Computed values

melt-quenched amorphous As13Ge10Te77
functional: r2SCAN+rVV10
remark: a learned potential made the glass
density: 5.495 g/cm³
Young's modulus: 18.840 GPa
mean coordination: 2.467
mean bond length: 2.717 Å
formation energy: 0.096 eV/atom

amorphous Hf53Si24Al23 oxide
functional: r2SCAN+rVV10
remark: a learned potential made the glass
density: 6.421 g/cm³
Young's modulus: 120.133 GPa
mean coordination of the cations: 5.320
mean bond length: 1.962 Å
formation energy: -3.396 eV/atom

orthorhombic yttrium nickelate
functional: DFT (r2SCAN)
density: 6.19 g/cm³
energy above competing phases: -50 meV/atom
cohesive energy: 5.98 eV/atom
states at Fermi level: 0.11 per eV per atom

NaMoIn2F6 in P4/mmm, P4/mmm order with 33% unlike pairs
functional: hybrid DFT (HSE06)
density: 4.721 g/cm³
mean distance to the nearest neighbour: 2.217 Å

sulvanite-type copper vanadium selenide
functional: r2SCAN+rVV10
density: 5.47 g/cm³
energy above competing phases: -100 meV/atom
cohesive energy: 4.07 eV/atom

AlBN2 in Pm
functional: DFT (r2SCAN)
density: 2.81 g/cm³
energy above competing phases: 380 meV/atom
cohesive energy: 5.96 eV/atom

Sn2AuSrGe in I4mm
functional: DFT (r2SCAN)
density: 7.755 g/cm³
mean distance to the nearest neighbour: 2.845 Å
lattice constant a: 4.835 Å
lattice constant c: 10.89 Å
mean distance from the Sn site to its 8 nearest neighbours: 3.123 Å

Sn2Ba3As4 in P2/m
functional: DFT (r2SCAN)
density: 5.27 g/cm³
cohesive energy: 3.65 eV/atom
states at Fermi level: 0.032 per eV per atom

Pt2CoTe4 in P3m1, ISPIN = 1
functional: r2SCAN+rVV10
density: 9.94 g/cm³
cohesive energy: 4.15 eV/atom
states at Fermi level: 0.768 per eV per atom

calcium oxyapatite (Ca10O25P6)
functional: DFT (r2SCAN)
density: 3.09 g/cm³

CoFeYGe2 in I-4m2
functional: DFT (r2SCAN)
density: 7.06 g/cm³

Zn2SnO4 (dizinc stannate) in P4_122, ISPIN = 1
functional: DFT (r2SCAN)
density: 6.41 g/cm³
cohesive energy: 4.21 eV/atom
lab value: Zn2SnO4 (spinel, Fd-3m): density 6.393 g/cm³ (X-ray density)

Ti4Li2N5 in C2/m
functional: DFT (r2SCAN)
density: 4.03 g/cm³
energy above competing phases: 133 meV/atom
cohesive energy: 5.68 eV/atom
states at Fermi level: 0.29 per eV per atom

melt-quenched amorphous SiO1.106N0.596
functional: r2SCAN+rVV10
remark: a learned potential made the glass
density: 2.57 g/cm³

V6Si4O17 in P1
functional: r2SCAN+U
density: 3.52 g/cm³
energy above competing phases: 21 meV/atom

KB3S5 in P1
functional: r2SCAN+rVV10
density: 2.13 g/cm³
cohesive energy: 4.65 eV/atom

Ta5N3 in P21
functional: DFT (r2SCAN)
density: 15.32 g/cm³
energy above competing phases: 49 meV/atom
cohesive energy: 7.83 eV/atom
states at Fermi level: 0.34 per eV per atom

InSe (indium(II) selenide) in Pnnm
functional: r2SCAN+rVV10
density: 6.07 g/cm³
energy above competing phases: 16 meV/atom
cohesive energy: 3.30 eV/atom
lab value: InSe (phase not stated): density 5.55 g/cm³

Bi3Pt2Sb in Pm
functional: r2SCAN+rVV10
density: 12.26 g/cm³
cohesive energy: 4.10 eV/atom
states at Fermi level: 0.371 per eV per atom

Cr0.25W0.75Te2 in P6_3/mmc, random solid solution
functional: r2SCAN+rVV10
density: 8.69 g/cm³

Ba2AgZn3In4 in P-4m2
functional: DFT (r2SCAN)
density: 6.65 g/cm³

ordered Mg0.2Cd0.8Te in I-4m2
functional: r2SCAN+rVV10
density: 5.36 g/cm³
energy above competing phases: 1 meV/atom
cohesive energy: 2.57 eV/atom

amorphous Co74Zr11Al10Si5
functional: DFT (r2SCAN)
remark: a learned potential made the glass
density: 7.699 g/cm³
formation energy: -0.096 eV/atom

Sn4C in I41/a
functional: DFT (r2SCAN)
density: 6.13 g/cm³
energy above competing phases: 454 meV/atom
cohesive energy: 3.68 eV/atom
states at Fermi level: 0.00 per eV per atom